First-principles data

Q: What does HSE06+SOC give for holes in β-TeO2 (Pbca)?
A: The Seebeck coefficient S at T = 600 K and doping concentration 1e+18 cm⁻³ is 678 μV/K, the Seebeck coefficient S at T = 600 K and doping concentration 1e+19 cm⁻³ is 480 μV/K, the Seebeck coefficient S at T = 600 K and doping concentration 1e+20 cm⁻³ is 292 μV/K and the Seebeck coefficient S at T = 600 K and doping concentration 1e+21 cm⁻³ is 141 μV/K.

Q: What does r2SCAN+SOC give for electrons in SrCu2O2 (I41/amd)?
A: The Seebeck coefficient S at T = 600 K and doping concentration 1e+18 cm⁻³ is -609 μV/K, the Seebeck coefficient S at T = 600 K and doping concentration 1e+19 cm⁻³ is -415 μV/K, the Seebeck coefficient S at T = 600 K and doping concentration 1e+20 cm⁻³ is -243 μV/K and the Seebeck coefficient S at T = 600 K and doping concentration 1e+21 cm⁻³ is -94 μV/K.

Task: estimate the HSE06+SOC result for electron transport in O7 Sc3 Ta1 (C222_1).
Answer: Seebeck coefficient S at T = 600 K and doping concentration 1e+18 cm⁻³ -731 μV/K, Seebeck coefficient S at T = 600 K and doping concentration 1e+19 cm⁻³ -533 μV/K, Seebeck coefficient S at T = 600 K and doping concentration 1e+20 cm⁻³ -338 μV/K and Seebeck coefficient S at T = 600 K and doping concentration 1e+21 cm⁻³ -162 μV/K

Task: estimate the HSE06+SOC result for electron transport in O6 Rh2 U1 (P4_2/mnm) (remark: The electrons are so heavy that they may hop rather than move in bands, which the calculation assumes).
Answer: Seebeck coefficient S at T = 600 K and doping concentration 1e+18 cm⁻³ -815 μV/K, Seebeck coefficient S at T = 600 K and doping concentration 1e+19 cm⁻³ -617 μV/K, Seebeck coefficient S at T = 600 K and doping concentration 1e+20 cm⁻³ -418 μV/K and Seebeck coefficient S at T = 600 K and doping concentration 1e+21 cm⁻³ -217 μV/K

Task: estimate the r2SCAN+SOC result for free holes in Rh1 Si1 Te1 (P2_1/c) (remark: The undoped crystal's own electrons and holes change the coefficient by 10 μV/K or more up to 10¹⁸ per cm³ at 600 K and up to 10¹⁹ at 900 K, and the second set's often at heavier doping and lower temperature too. Those values hang on the gap, and on giving electrons and holes the same relaxation time. r2SCAN usually makes a gap too narrow. HSE06 gives these bands a gap of 0.95 eV).
Answer: Seebeck coefficient S at T = 600 K and doping concentration 1e+18 cm⁻³ 624 μV/K, Seebeck coefficient S at T = 600 K and doping concentration 1e+19 cm⁻³ 461 μV/K, Seebeck coefficient S at T = 600 K and doping concentration 1e+20 cm⁻³ 270 μV/K and Seebeck coefficient S at T = 600 K and doping concentration 1e+21 cm⁻³ 110 μV/K

Q: What does HSE06+SOC give for electron transport in C3 K1 O3 (Fddd)?
A: The Seebeck coefficient S at T = 600 K and doping concentration 1e+18 cm⁻³ is -761 μV/K, the Seebeck coefficient S at T = 600 K and doping concentration 1e+19 cm⁻³ is -563 μV/K, the Seebeck coefficient S at T = 600 K and doping concentration 1e+20 cm⁻³ is -365 μV/K and the Seebeck coefficient S at T = 600 K and doping concentration 1e+21 cm⁻³ is -168 μV/K.

Q: What does r2SCAN+SOC give for free holes in ytterbium(II) iodide (P-3m1) (remark: The undoped crystal's own electrons and holes change the coefficient by 10 μV/K or more up to 10¹⁹ per cm³ at 300 K, up to 10²¹ at 600 K and up to 10²¹ at 900 K, and the second set's often at heavier doping and lower temperature too. Those values, of which some even have their sign reversed, hang on the gap, and on giving electrons and holes the same relaxation time. r2SCAN usually makes a gap too narrow. HSE06 gives these bands a gap of 2.43 eV; The holes are so heavy that they may hop rather than move in bands, which the calculation assumes)?
A: The Seebeck coefficient S at T = 600 K and doping concentration 1e+18 cm⁻³ is -329 μV/K, the Seebeck coefficient S at T = 600 K and doping concentration 1e+19 cm⁻³ is -336 μV/K, the Seebeck coefficient S at T = 600 K and doping concentration 1e+20 cm⁻³ is -389 μV/K and the Seebeck coefficient S at T = 600 K and doping concentration 1e+21 cm⁻³ is -71 μV/K.

Q: What does HSE06+SOC give for free holes in orthorhombic potassium chlorate(VII) (remark: The holes are so heavy that they may hop rather than move in bands, which the calculation assumes)?
A: The Seebeck coefficient S at T = 600 K and doping concentration 1e+18 cm⁻³ is 880 μV/K, the Seebeck coefficient S at T = 600 K and doping concentration 1e+19 cm⁻³ is 681 μV/K, the Seebeck coefficient S at T = 600 K and doping concentration 1e+20 cm⁻³ is 483 μV/K and the Seebeck coefficient S at T = 600 K and doping concentration 1e+21 cm⁻³ is 286 μV/K.

Q: What does r2SCAN+SOC give for electron transport in pyrochlore Y2Pt2O7?
A: The Seebeck coefficient S at T = 600 K and doping concentration 1e+18 cm⁻³ is -658 μV/K, the Seebeck coefficient S at T = 600 K and doping concentration 1e+19 cm⁻³ is -460 μV/K, the Seebeck coefficient S at T = 600 K and doping concentration 1e+20 cm⁻³ is -266 μV/K and the Seebeck coefficient S at T = 600 K and doping concentration 1e+21 cm⁻³ is -98 μV/K.

Task: estimate the r2SCAN+SOC result for electrons in Sc2O2Te (I4/mmm) (remark: The undoped crystal's own electrons and holes change the coefficient by 10 μV/K or more up to 10¹⁸ per cm³ at 300 K, up to 10²⁰ at 600 K and up to 10²⁰ at 900 K, and the second set's often at heavier doping and lower temperature too. Those values, of which some even have their sign reversed, hang on the gap, and on giving electrons and holes the same relaxation time. r2SCAN usually makes a gap too narrow. HSE06 gives these bands a gap of 0.55 eV).
Answer: Seebeck coefficient S at T = 600 K and doping concentration 1e+18 cm⁻³ 253 μV/K, Seebeck coefficient S at T = 600 K and doping concentration 1e+19 cm⁻³ 99 μV/K, Seebeck coefficient S at T = 600 K and doping concentration 1e+20 cm⁻³ -259 μV/K and Seebeck coefficient S at T = 600 K and doping concentration 1e+21 cm⁻³ -95 μV/K

Task: estimate the r2SCAN+SOC result for electrons in Ba2MgAs2 (Cmc21).
Answer: Seebeck coefficient S at T = 600 K and doping concentration 1e+18 cm⁻³ -512 μV/K, Seebeck coefficient S at T = 600 K and doping concentration 1e+19 cm⁻³ -317 μV/K, Seebeck coefficient S at T = 600 K and doping concentration 1e+20 cm⁻³ -147 μV/K and Seebeck coefficient S at T = 600 K and doping concentration 1e+21 cm⁻³ -65 μV/K

Q: What does r2SCAN+SOC give for electron transport in Ge1 Mg1 Se2 (P-3m1)?
A: The Seebeck coefficient S at T = 600 K and doping concentration 1e+18 cm⁻³ is -490 μV/K, the Seebeck coefficient S at T = 600 K and doping concentration 1e+19 cm⁻³ is -313 μV/K, the Seebeck coefficient S at T = 600 K and doping concentration 1e+20 cm⁻³ is -193 μV/K and the Seebeck coefficient S at T = 600 K and doping concentration 1e+21 cm⁻³ is -94 μV/K.

Task: estimate the r2SCAN+SOC result for electron transport in Ag1 Au1 Ba4 O6 (Cmcm).
Answer: Seebeck coefficient S at T = 600 K and doping concentration 1e+18 cm⁻³ -716 μV/K, Seebeck coefficient S at T = 600 K and doping concentration 1e+19 cm⁻³ -518 μV/K, Seebeck coefficient S at T = 600 K and doping concentration 1e+20 cm⁻³ -321 μV/K and Seebeck coefficient S at T = 600 K and doping concentration 1e+21 cm⁻³ -130 μV/K

Q: What does HSE06+SOC give for electron transport in Bi2 S2 Se1 (Immm)?
A: The Seebeck coefficient S at T = 600 K and doping concentration 1e+18 cm⁻³ is -325 μV/K, the Seebeck coefficient S at T = 600 K and doping concentration 1e+19 cm⁻³ is -300 μV/K, the Seebeck coefficient S at T = 600 K and doping concentration 1e+20 cm⁻³ is -145 μV/K and the Seebeck coefficient S at T = 600 K and doping concentration 1e+21 cm⁻³ is -52 μV/K.

Q: What does HSE06+SOC give for electron transport in As4 Hf1 Ni2 Pd2 Ti1 Zr1 (Pm)?
A: The Seebeck coefficient S at T = 600 K and doping concentration 1e+18 cm⁻³ is -4 μV/K, the Seebeck coefficient S at T = 600 K and doping concentration 1e+19 cm⁻³ is -5 μV/K, the Seebeck coefficient S at T = 600 K and doping concentration 1e+20 cm⁻³ is -16 μV/K and the Seebeck coefficient S at T = 600 K and doping concentration 1e+21 cm⁻³ is -60 μV/K.

Q: What does r2SCAN+SOC give for electron transport in Mg3 Se2 Te1 (Cc)?
A: The Seebeck coefficient S at T = 600 K and doping concentration 1e+18 cm⁻³ is -391 μV/K, the Seebeck coefficient S at T = 600 K and doping concentration 1e+19 cm⁻³ is -205 μV/K and the Seebeck coefficient S at T = 600 K and doping concentration 1e+20 cm⁻³ is -106 μV/K.

Task: estimate the r2SCAN+SOC result for electron transport in Cl8 Hg2 Pd1 Tl2 (C2/m).
Answer: Seebeck coefficient S at T = 600 K and doping concentration 1e+18 cm⁻³ -730 μV/K, Seebeck coefficient S at T = 600 K and doping concentration 1e+19 cm⁻³ -532 μV/K, Seebeck coefficient S at T = 600 K and doping concentration 1e+20 cm⁻³ -332 μV/K and Seebeck coefficient S at T = 600 K and doping concentration 1e+21 cm⁻³ -122 μV/K

Q: What does HSE06+SOC give for free holes in strontium borophosphate (P3_121)?
A: The Seebeck coefficient S at T = 600 K and doping concentration 1e+18 cm⁻³ is 714 μV/K, the Seebeck coefficient S at T = 600 K and doping concentration 1e+19 cm⁻³ is 515 μV/K, the Seebeck coefficient S at T = 600 K and doping concentration 1e+20 cm⁻³ is 318 μV/K and the Seebeck coefficient S at T = 600 K and doping concentration 1e+21 cm⁻³ is 119 μV/K.

Task: estimate the r2SCAN+SOC result for electron transport in B1 Co1 W1 (Pnma) (remark: The undoped crystal's own electrons and holes change the coefficient by 10 μV/K or more up to 10²¹ per cm³ at 300 K, up to 10²¹ at 600 K and up to 10²¹ at 900 K, and the second set's often at heavier doping and lower temperature too. Those values hang on the overlap, and on giving electrons and holes the same relaxation time. r2SCAN can close a real gap. HSE06 gives these bands no gap).
Answer: Seebeck coefficient S at T = 600 K and doping concentration 1e+18 cm⁻³ -10 μV/K, Seebeck coefficient S at T = 600 K and doping concentration 1e+19 cm⁻³ -10 μV/K, Seebeck coefficient S at T = 600 K and doping concentration 1e+20 cm⁻³ -11 μV/K and Seebeck coefficient S at T = 600 K and doping concentration 1e+21 cm⁻³ -19 μV/K

Q: What does r2SCAN+SOC give for electrons in BaSc2S4 (Pnma)?
A: The Seebeck coefficient S at T = 600 K and doping concentration 1e+18 cm⁻³ is -539 μV/K, the Seebeck coefficient S at T = 600 K and doping concentration 1e+19 cm⁻³ is -343 μV/K, the Seebeck coefficient S at T = 600 K and doping concentration 1e+20 cm⁻³ is -159 μV/K and the Seebeck coefficient S at T = 600 K and doping concentration 1e+21 cm⁻³ is -47 μV/K.

Q: What does HSE06+SOC give for free holes in Be2 Te3 Zn1 (Cc)?
A: The Seebeck coefficient S at T = 600 K and doping concentration 1e+18 cm⁻³ is 537 μV/K, the Seebeck coefficient S at T = 600 K and doping concentration 1e+19 cm⁻³ is 340 μV/K, the Seebeck coefficient S at T = 600 K and doping concentration 1e+20 cm⁻³ is 160 μV/K and the Seebeck coefficient S at T = 600 K and doping concentration 1e+21 cm⁻³ is 55 μV/K.

Task: estimate the r2SCAN+SOC result for free holes in PZT 50/50 (P4mm).
Answer: Seebeck coefficient S at T = 600 K and doping concentration 1e+18 cm⁻³ 590 μV/K, Seebeck coefficient S at T = 600 K and doping concentration 1e+19 cm⁻³ 393 μV/K, Seebeck coefficient S at T = 600 K and doping concentration 1e+20 cm⁻³ 203 μV/K and Seebeck coefficient S at T = 600 K and doping concentration 1e+21 cm⁻³ 69 μV/K

Task: estimate the HSE06+SOC result for free holes in Ag2 Ba1 S1 Se3 Ti1 (P1).
Answer: Seebeck coefficient S at T = 600 K and doping concentration 1e+18 cm⁻³ 479 μV/K, Seebeck coefficient S at T = 600 K and doping concentration 1e+19 cm⁻³ 284 μV/K and Seebeck coefficient S at T = 600 K and doping concentration 1e+20 cm⁻³ 116 μV/K

Task: estimate the HSE06+SOC result for electron transport in As2 S4 Sn3 Te2 (R-3m).
Answer: Seebeck coefficient S at T = 600 K and doping concentration 1e+18 cm⁻³ 11 μV/K, Seebeck coefficient S at T = 600 K and doping concentration 1e+19 cm⁻³ -161 μV/K and Seebeck coefficient S at T = 600 K and doping concentration 1e+20 cm⁻³ -122 μV/K

Q: What does HSE06+SOC give for electrons in Ca2TiSiO6 (Fm-3m)?
A: The Seebeck coefficient S at T = 600 K and doping concentration 1e+18 cm⁻³ is -752 μV/K, the Seebeck coefficient S at T = 600 K and doping concentration 1e+19 cm⁻³ is -554 μV/K, the Seebeck coefficient S at T = 600 K and doping concentration 1e+20 cm⁻³ is -357 μV/K and the Seebeck coefficient S at T = 600 K and doping concentration 1e+21 cm⁻³ is -176 μV/K.

Task: estimate the r2SCAN+SOC result for electrons in Ag2HgSiTe4 (I-42m) (remark: The undoped crystal's own electrons and holes change the coefficient by 10 μV/K or more up to 10¹⁹ per cm³ at 600 K and up to 10¹⁹ at 900 K, and the second set's often at heavier doping and lower temperature too. Those values hang on the gap, and on giving electrons and holes the same relaxation time. r2SCAN usually makes a gap too narrow. HSE06 gives these bands a gap of 0.48 eV).
Answer: Seebeck coefficient S at T = 600 K and doping concentration 1e+18 cm⁻³ -155 μV/K, Seebeck coefficient S at T = 600 K and doping concentration 1e+19 cm⁻³ -190 μV/K and Seebeck coefficient S at T = 600 K and doping concentration 1e+20 cm⁻³ -103 μV/K

Task: estimate the r2SCAN+SOC result for electron transport in Ge6 N8 Sr1 (Imm2).
Answer: Seebeck coefficient S at T = 600 K and doping concentration 1e+18 cm⁻³ -670 μV/K, Seebeck coefficient S at T = 600 K and doping concentration 1e+19 cm⁻³ -472 μV/K, Seebeck coefficient S at T = 600 K and doping concentration 1e+20 cm⁻³ -278 μV/K and Seebeck coefficient S at T = 600 K and doping concentration 1e+21 cm⁻³ -107 μV/K

Task: estimate the HSE06+SOC result for free holes in tungstic oxide (Pbcm).
Answer: Seebeck coefficient S at T = 600 K and doping concentration 1e+18 cm⁻³ 741 μV/K, Seebeck coefficient S at T = 600 K and doping concentration 1e+19 cm⁻³ 543 μV/K, Seebeck coefficient S at T = 600 K and doping concentration 1e+20 cm⁻³ 346 μV/K and Seebeck coefficient S at T = 600 K and doping concentration 1e+21 cm⁻³ 162 μV/K

Q: What does r2SCAN+SOC give for holes in TaRuP (Pnma) (remark: The undoped crystal's own electrons and holes change the coefficient by 10 μV/K or more up to 10²¹ per cm³ at 300 K, up to 10²¹ at 600 K and up to 10²¹ at 900 K, and the second set's often at heavier doping and lower temperature too. Those values, of which some even have their sign reversed, hang on the overlap, and on giving electrons and holes the same relaxation time. r2SCAN can close a real gap. HSE06 gives these bands no gap)?
A: The Seebeck coefficient S at T = 600 K and doping concentration 1e+18 cm⁻³ is -3 μV/K, the Seebeck coefficient S at T = 600 K and doping concentration 1e+19 cm⁻³ is -3 μV/K, the Seebeck coefficient S at T = 600 K and doping concentration 1e+20 cm⁻³ is -3 μV/K and the Seebeck coefficient S at T = 600 K and doping concentration 1e+21 cm⁻³ is -1 μV/K.

Task: estimate the HSE06+SOC result for free holes in As1 La1 Pd1 (P6_3/mmc).
Answer: Seebeck coefficient S at T = 600 K and doping concentration 1e+18 cm⁻³ -2 μV/K and Seebeck coefficient S at T = 600 K and doping concentration 1e+20 cm⁻³ 12 μV/K

Q: What does HSE06+SOC give for electron transport in B1 Be1 Li1 O3 (P-1)?
A: The Seebeck coefficient S at T = 600 K and doping concentration 1e+18 cm⁻³ is -534 μV/K, the Seebeck coefficient S at T = 600 K and doping concentration 1e+19 cm⁻³ is -338 μV/K, the Seebeck coefficient S at T = 600 K and doping concentration 1e+20 cm⁻³ is -159 μV/K and the Seebeck coefficient S at T = 600 K and doping concentration 1e+21 cm⁻³ is -71 μV/K.

Task: estimate the r2SCAN+SOC result for free holes in O3 Sn1 Ti1 (P2_1/m).
Answer: Seebeck coefficient S at T = 600 K and doping concentration 1e+18 cm⁻³ 661 μV/K, Seebeck coefficient S at T = 600 K and doping concentration 1e+19 cm⁻³ 463 μV/K, Seebeck coefficient S at T = 600 K and doping concentration 1e+20 cm⁻³ 268 μV/K and Seebeck coefficient S at T = 600 K and doping concentration 1e+21 cm⁻³ 102 μV/K